MgLaNi2As2 (P-3m1) was studied in SevenNet-0 (machine-learned potential), where its unit cell volume (6 atoms) equals 107.6 Å³.

Within HSE06, RhAg4 (I4/m) is found to have a volume of the unit cell of 167.1 Å³, a number of formula units Z of 2 and a volume per atom of 16.71 Å³.

Within r2SCAN, Au7Cd (I4/mmm) is found to have a cell volume V (16 atoms) of 284.2 Å³ and a volume per atom of 17.76 Å³.

Within HSE06, Pt9AuSn2 (P4/mmm) is found to have a unit cell volume (Z = 1) of 192.1 Å³ and a volume per atom of 16.01 Å³.

Within r2SCAN, Yb4ZrN4 (R-3m) is found to have a unit-cell volume (hexagonal axes, Z = 3) of 420.4 Å³.

YNiAl (P-62m) was studied in HSE06+D3, where its unit-cell volume equals 155.0 Å³, its number of atoms in the cell equals 9 and its volume per atom equals 17.22 Å³.

Lu4Hf3S12 (P-3) was studied in r2SCAN+D4, where its unit cell volume (Z = 1) equals 444.6 Å³ and its volume per atom equals 23.40 Å³.

perovskite potassium zinc fluoride (Pm-3m) was studied in HSE06, where its unit cell volume equals 67.85 Å³ and its number of formula units Z equals 1.

SnGe3 (R3m) was studied in PBEsol, where its unit-cell volume (hexagonal axes) equals 309.2 Å³ and its number of formula units Z equals 3.

Within r2SCAN, CePd2Al8 (C2/m) is found to have a volume of the unit cell of 389.0 Å³ and a number of formula units Z of 2.

Within r2SCAN, HfMn (Pm-3m) (remark: doubtful: the cell isn't fully relaxed) is found to have a conventional cell volume of 31.75 Å³ and a number of formula units Z of 1.

Within PET-OMAD-S+D3(BJ) (machine-learned potential), PbSnCl6 (C2) is found to have a conventional cell volume (16 atoms) of 470.6 Å³ and a volume per atom of 29.41 Å³.

NaLiBe2Sb2 (P-3m1) was studied in AM05, where its unit cell volume equals 117.6 Å³ and its number of formula units Z equals 1.

Ca3PbSe4 (Pmmm) was studied in AM05, where its unit cell volume (Z = 1) equals 212.0 Å³.

Within r2SCAN+U, MgMnV2O6 (P1) is found to have a volume of the conventional unit cell (10 atoms) of 102.9 Å³.

Within r2SCAN, Ni2In-type barium fluoride is found to have a unit-cell volume (Z = 2) of 100.4 Å³ and a volume per atom of 16.73 Å³.

Within PBEsol, VAl (R-3m) is found to have a volume of the conventional unit cell (hexagonal axes, Z = 3) of 85.33 Å³.

Within vdW-DF-cx, FeNiCl6 (P-31m) is found to have a unit cell volume (8 atoms) of 166.3 Å³.

Within SevenNet-0 (machine-learned potential), Ti3Cu2NiGa2Al (Amm2) is found to have a unit cell volume of 258.4 Å³, a number of atoms in the cell of 18 and a volume per atom of 14.35 Å³.

MgK2ZnH4F2 (I4/mmm) was studied in PBEsol, where its volume of the unit cell equals 248.1 Å³ and its number of formula units Z equals 2.

Sc6YGaO12 (R-3) was studied in MACE-MPA-0 (machine-learned potential), where its volume of the conventional unit cell (hexagonal axes) equals 743.2 Å³ and its number of atoms in the cell equals 60.

Within PBE, MgZnO2 (P3m1) is found to have a unit cell volume of 49.36 Å³ and a number of formula units Z of 1.

Within MS2, CaGa2S4 (calcium thiogallate) (I422) is found to have a unit cell volume of 307.5 Å³, a number of atoms in the cell of 14 and a volume per atom of 21.97 Å³.

Bi3SbSeTe5 (Pm) was studied in r2SCAN+D3(BJ), where its unit cell volume equals 334.7 Å³ and its number of formula units Z equals 1.